Pd5Ta (No. 65) by SevenNet-l3i5 (machine-learned potential) => atomic volume 15.7 Å³/atom
Am2Ge2O7 (Fd-3m) by r2SCAN => 11 component of the elastic stiffness tensor in Voigt notation 329 GPa, 12 component of the elastic stiffness tensor in Voigt notation 139 GPa, 44 component of the elastic stiffness tensor in Voigt notation 108 GPa